Calculated properties

Crystal  Symmetry  System  Functional  Remark  Result
tetragonal TaNbPdPt  P4mm  -  r²SCAN  -  nearest neighbours (Ta–Pt) 2.69 Å; nearest neighbours (Nb–Pd) 2.71 Å
film of a-Mg$_{2}$P$_{2}$O$_{7}$ on Si  -  -  dielectric-dependent PBE0  a learned potential made the glass; this method failed its lab check  calculated insulator gap 8.891 eV
Ba2Mn2S5  C2/m  -  r²SCAN  -  energy above hull 85 meV/atom; cohesive energy 4.36 eV/atom; density 4.12 g/cm³
chalcopyrite silver indium sulfide  -  neutral In vacancy, μ_In at the In-rich limit  r²SCAN  -  unrelaxed formation energy 5.37 eV; change of net moment 1 μB
α-W(110) on triclinic HfZrO$_{4}$(101) [baddeleyite (-101)], lattice match 3  -  -  r2SCAN+rVV10 with HSE06 band edges  this method failed a lab check: a barrier's change between two metals on one substrate  electron barrier 1.66 eV; hole barrier 3.70 eV
monoclinic C$_{2}$H$_{4}$N$_{8}$O$_{2}$Rb$_{2}$  P2$_{1}$/c  holes  r2SCAN with spin–orbit coupling  The holes are so heavy that they may hop rather than move in bands, which the calculation assumes  highest power factor over relaxation time (300 K) 9.2 ×10¹⁰ W/(m K² s); highest power factor over relaxation time (600 K) 12 ×10¹⁰ W/(m K² s); highest power factor over relaxation time (900 K) 13 ×10¹⁰ W/(m K² s)
tetragonal Ca$_{2}$AuAl$_{7}$  P$\bar{4}$m2  -  r²SCAN  -  resistivity times mean free path along worst axis 118 ×10⁻¹⁶ Ω m²
La6TeO12  R-3  -  HSE  -  calculated band gap 4.58 eV